lepidocrocite (iron(III) oxyhydroxide) (space group #36) was studied in r2SCAN+rVV10, where its total magnetic moment per atom equals 0.00 μB/atom.